Calculated properties

formula, symmetry, method, unit-cell volume [Å³], number of atoms in the cell
LiNiTiO4, Imma, r2SCAN+U, 282.8, 28